Calculated properties

When beta-RbCrCl₃ [C2/m] is calculated with r²SCAN+rVV10 (remark: not the ground state), the cell volume is 517.5 Å³ and the number of formula units Z is 4.
When orthorhombic Pd1 V4 [Fmmm] is calculated with MEAM (force field), the cell volume is 282.4 Å³ and the number of atoms in the cell is 20.
When O2H5Br [Pm] is calculated with optB86b-vdW, the cell volume (Z = 1) is 93.60 Å³.
When MgAgCu2 [I4/mmm] is calculated with PET-MAD-S 1.6 (machine-learned potential), the cell volume (Z = 2) is 115.7 Å³ and the volume per atom is 14.46 Å³.
When monoclinic Ca1 O2 P2 Sc2 Sr1 [Pm] is calculated with hybrid DFT (HSE06), the cell volume (8 atoms) is 181.4 Å³.
When rhombohedral Cd2 Hg5 Se7 [R3m] is calculated with PET-MAD-S 1.6 (machine-learned potential), the cell volume (hexagonal axes) is 1240 Å³ and the number of formula units Z is 3.
We ran PBEsol+D3(BJ) on tetragonal Al1 Sb1 [P4₂/mnm] and found that its cell volume (Z = 4) is 239.4 Å³ and its volume per atom is 29.93 Å³.
When cubic Nb6 Si1 Te1 [Pm3̄] is calculated with DFT (r2SCAN), the cell volume is 139.5 Å³ and the number of formula units Z is 1.
When CaMgRh2C2 [Fmmm] is calculated with MS-PBEl, the cell volume is 724.1 Å³ and the number of atoms in the cell is 48.
We ran r²SCAN+U on orthorhombic O5 U1 V1 [Pbcm] and found that its cell volume (28 atoms) is 369.3 Å³.
We ran DFT (r2SCAN) on LaZn9In2 [R-3m] and found that its cell volume (hexagonal axes, Z = 3) is 637.2 Å³.
When triclinic Cu2 O5 Si2 [P1] is calculated with r²SCAN+U+rVV10, the cell volume (18 atoms) is 255.8 Å³.
We ran DFT (r2SCAN) on orthorhombic Be1 Os1 Si1 [Pnma] and found that its cell volume is 136.3 Å³, its number of atoms in the cell is 12 and its volume per atom is 11.36 Å³.
We ran r²SCAN+rVV10 on orthorhombic As1 In2 Sr1 [Amm2] and found that its cell volume (8 atoms) is 223.0 Å³.
When LaNbO [P21/m] is calculated with DFT (r2SCAN), the cell volume (72 atoms) is 1275 Å³.
We ran DFT (PBEsol) on hexagonal Co1 In1 Ni1 [P6₃/mmc] and found that its cell volume (Z = 2) is 81.28 Å³.
We ran DFT (PBEsol) on rocksalt LaS [Fm3̄m] and found that its cell volume is 195.8 Å³ and its number of formula units Z is 4.
We ran PET-MAD-S 1.6 (machine-learned potential) on Ta2Nb3VN6 [P3m1] and found that its cell volume (Z = 1) is 125.9 Å³.
We ran rVV10 on VS2IBr [P-1] and found that its cell volume (10 atoms) is 252.8 Å³ and its volume per atom is 25.28 Å³.
When InS [P2/m] is calculated with DFT (r2SCAN), the cell volume (16 atoms) is 399.2 Å³ and the volume per atom is 24.95 Å³.
When alpha-CuInSe₂ is calculated with DFT (PBEsol), the cell volume (16 atoms) is 385.8 Å³.
When ilmenite-type ZnTiO₃ [R3̄] is calculated with vdW-DF3-opt2, the cell volume (hexagonal axes) is 311.4 Å³ and the number of formula units Z is 6.
We ran PET-OMat-S (machine-learned potential) on cubic In2 Li1 Ru1 [Fm3̄m] and found that its cell volume is 278.0 Å³, its number of formula units Z is 4 and its volume per atom is 17.37 Å³.
When orthorhombic As1 Ga2 Sb1 [Aem2] is calculated with DFT (r2SCAN), the cell volume is 820.8 Å³, the number of formula units Z is 8 and the volume per atom is 25.65 Å³.